Calculations on Hf2N3H2 (C2/m) with r²SCAN+D4 yield a calculated density of 9.71 g/cm3, an E$_{compound}$ − E$_{competing}$ phases of 156 meV/atom and a D(E$_F$) of 0.13 per eV per atom.

With r²SCAN+U, we obtain for tetragonal UGeO$_4$ (I4$_1$/amd, no. 141) a calculated density of 7.57 g/cm3 and an E$_{compound}$ − E$_{competing}$ phases of -3 meV/atom.

Calculations on rhombohedral CsPb$_2$BSe$_4$ (R3, no. 146) with r²SCAN+rVV10 yield a calculated density of 5.69 g/cm3, an E$_{compound}$ − E$_{competing}$ phases of 129 meV/atom and an E$_{coh}$ per atom of 3.61 eV atom⁻¹.

With r²SCAN+rVV10, we obtain for glassy 61.3Ta$_2$O$_5$-38.7BaO (mol%) (remark: a learned potential made the glass) a mass density (ρ) of 7.113 g/cm3, a Young's modulus of elasticity of 65.299 GPa, a mean number of nearest neighbours around a cation of 6.232, a bond length averaged over all bonds of 2.235 Å and an energy of formation ΔE$_f$ of -3.147 eV atom⁻¹.

Calculations on monoclinic Co$_2$FeNi$_6$ (C2/m, no. 12) with DFT-r2SCAN yield a calculated density of 9.058 g/cm3, an average nearest-neighbor distance of 2.448 Å, a cell length a of 7.902 Å, a b-axis length of 3.488 Å, a lattice constant c of 7.436 Å and a conventional unit-cell parameter β of 109.8 °.

Calculations on cubic Ni$_2$InO$_4$ (Fd$\bar{3}$m, no. 227) with r²SCAN+U yield a calculated density of 6.35 g/cm3.

Experimentally, K2Mo3O10 (C2/c) has a density of 3.6 g/cm³ (single crystal, experimental density, direct density measurement). With DFT-r2SCAN, we obtain for orthorhombic K$_2$Mo$_3$O$_{10}$ (Pnma, no. 62) a calculated density of 3.88 g/cm3, an E$_{compound}$ − E$_{competing}$ phases of 20 meV/atom and an E$_{coh}$ per atom of 5.33 eV atom⁻¹.

Calculations on tetragonal Ta$_3$Si$_2$ (P4/mbm, no. 127) (nonmagnetic calculation) with DFT-r2SCAN yield a calculated density of 12.74 g/cm3, an E$_{coh}$ per atom of 7.25 eV atom⁻¹ and a D(E$_F$) of 0.571 per eV per atom.

Calculations on amorphous Si86Mg14 oxide with r²SCAN+rVV10 (remark: a learned potential made the glass) yield a mass density (ρ) of 2.323 g/cm3, a Young's modulus of elasticity of 68.215 GPa, a mean number of nearest neighbours around a cation of 4.062, a bond length averaged over all bonds of 1.681 Å and an energy of formation ΔE$_f$ of -2.947 eV atom⁻¹.

With r²SCAN+rVV10, we obtain for monoclinic BiAlRuTe$_5$ (Cm, no. 8) a calculated density of 6.53 g/cm3, an E$_{compound}$ − E$_{competing}$ phases of 168 meV/atom and an E$_{coh}$ per atom of 3.42 eV atom⁻¹.

Calculations on cubic AgPt$_3$O$_4$ (Pm$\bar{3}$n, no. 223) with DFT-r2SCAN yield a calculated density of 13.17 g/cm3, an E$_{compound}$ − E$_{competing}$ phases of 51 meV/atom, an E$_{coh}$ per atom of 4.36 eV atom⁻¹ and a D(E$_F$) of 0.22 per eV per atom.

Calculations on triclinic CuHfO$_3$ (P$\bar{1}$, no. 2) with DFT-r2SCAN yield a calculated density of 8.73 g/cm3, an E$_{compound}$ − E$_{competing}$ phases of 80 meV/atom and an E$_{coh}$ per atom of 6.27 eV atom⁻¹.

With DFT-r2SCAN, we obtain for L12 CrPt3 (Pm-3m) (+0.75% biaxial strain in the (001) plane) a calculated density of 17.77 g/cm3, an average nearest-neighbor distance of 2.754 Å, a shortest Cr–neighbor distance in the first coordination shell of 2.754 Å, a longest center-to-vertex distance in the Cr coordination polyhedron of 2.776 Å and an out-of-plane strain normal to (001) of -0.846 %.

Calculations on glassy 58.6HfO$_2$-14.9Al$_2$O$_3$-26.4TiO$_2$ (mol%) with r²SCAN+rVV10 (remark: a learned potential made the glass) yield a mass density (ρ) of 6.79 g/cm3.

With r²SCAN+rVV10, we obtain for KSn6Ge24MoTe32 (R3m) a calculated density of 6.06 g/cm3, an E$_{compound}$ − E$_{competing}$ phases of 72 meV/atom and an E$_{coh}$ per atom of 3.29 eV atom⁻¹.

Calculations on cubic NiCoCr$_4$S$_8$ (F$\bar{4}$3m, no. 216) with DFT-r2SCAN yield a calculated density of 4.00 g/cm3, an E$_{compound}$ − E$_{competing}$ phases of 2 meV/atom and an E$_{coh}$ per atom of 4.27 eV atom⁻¹.

In experiments on Sr2GaSbO6 (I4/m), the density is 6.22 g/cm³ (tetragonal). With DFT-r2SCAN, we obtain for tetragonal double perovskite Sr$_2$GaSbO$_6$ a calculated density of 6.30 g/cm3, an E$_{compound}$ − E$_{competing}$ phases of -13 meV/atom and an E$_{coh}$ per atom of 5.07 eV atom⁻¹.

With DFT-r2SCAN, we obtain for cubic Ta$_3$MoNi$_8$Ga$_4$ (Pm$\bar{3}$m, no. 221) a calculated density of 11.18 g/cm3, an E$_{compound}$ − E$_{competing}$ phases of 83 meV/atom, an E$_{coh}$ per atom of 5.17 eV atom⁻¹ and a D(E$_F$) of 0.41 per eV per atom.

With r²SCAN+rVV10, we obtain for BaThN2 (P63/mmc) a calculated density of 8.49 g/cm3, an E$_{compound}$ − E$_{competing}$ phases of -103 meV/atom and an E$_{coh}$ per atom of 6.04 eV atom⁻¹.

Calculations on orthorhombic IF$_3$ (Cmc2$_1$, no. 36) with rVV10 yield a calculated density of 4.414 g/cm3, an average nearest-neighbor distance of 2.035 Å, a cell length a of 5.228 Å, a b-axis length of 7.715 Å, a lattice constant c of 6.861 Å and an average distance from the I site to its 2 nearest neighbors of 1.964 Å.

With DFT-r2SCAN, we obtain for cubic AcAlO$_3$ (Pm$\bar{3}$m, no. 221) a calculated density of 8.70 g/cm3, an E$_{compound}$ − E$_{competing}$ phases of -112 meV/atom and an E$_{coh}$ per atom of 6.72 eV atom⁻¹.

With r²SCAN+rVV10, we obtain for orthorhombic SrCuScTeSe$_2$ (Cmcm, no. 63) (remark: elastically unstable) a calculated density of 5.41 g/cm3.

Calculations on hexagonal La$_3$FeInS$_7$ (P6$_3$, no. 173) with DFT-r2SCAN yield a calculated density of 4.74 g/cm3, an E$_{compound}$ − E$_{competing}$ phases of 13 meV/atom and an E$_{coh}$ per atom of 5.12 eV atom⁻¹.

Calculations on tetragonal Y$_5$Ir$_4$Si$_{10}$ (P4/mbm, no. 127) with DFT-r2SCAN yield a calculated density of 7.32 g/cm3, an E$_{compound}$ − E$_{competing}$ phases of 26 meV/atom, an E$_{coh}$ per atom of 5.99 eV atom⁻¹ and a D(E$_F$) of 0.36 per eV per atom.

Calculations on monoclinic NaO$_2$Br (C2/c, no. 15) with DFT-PBEsol yield a calculated density of 3.621 g/cm3, an average nearest-neighbor distance of 1.909 Å, a cell length a of 6.601 Å, a b-axis length of 6.485 Å, a lattice constant c of 6.611 Å and a conventional unit-cell parameter β of 119.0 °.

With r²SCAN+rVV10, we obtain for amorphous Al68Lu32 oxide (remark: a learned potential made the glass) a mass density (ρ) of 5.56 g/cm3.

With DFT-r2SCAN, we obtain for tetragonal Ti$_3$Mn$_4$Al (P4/mmm, no. 123) a calculated density of 5.75 g/cm3, an E$_{coh}$ per atom of 4.02 eV atom⁻¹ and a D(E$_F$) of 0.93 per eV per atom.

Calculations on trigonal Co$_{18}$Pt$_6$Cu$_3$Si (P$\bar{3}$m1, no. 164) with DFT-r2SCAN yield a calculated density of 12.15 g/cm3, an E$_{coh}$ per atom of 4.94 eV atom⁻¹ and a D(E$_F$) of 0.51 per eV per atom.

Calculations on Pb16Zn4Ti3GeNb8O48 (Cm) with DFT-r2SCAN yield a calculated density of 8.13 g/cm3, an E$_{compound}$ − E$_{competing}$ phases of 37 meV/atom and an E$_{coh}$ per atom of 5.34 eV atom⁻¹.

With rev-vdW-DF2, we obtain for trigonal MnTi$_2$Se$_6$ (P$\bar{3}$1m, no. 162) a calculated density of 5.42 g/cm3, an E$_{compound}$ − E$_{competing}$ phases of 18 meV/atom and a D(E$_F$) of 0.29 per eV per atom.

Calculations on tetragonal EuCu$_2$Sb$_2$ (P4/nmm, no. 129) with DFT-r2SCAN yield a calculated density of 7.95 g/cm3.

Calculations on WMoS3Te (P3m1) with r²SCAN+D3(BJ) yield a calculated density of 7.135 g/cm3, an average nearest-neighbor distance of 2.463 Å, a cell length a of 3.255 Å, a lattice constant c of 12.77 Å and an average distance from the Mo site to its 6 nearest neighbors of 2.422 Å.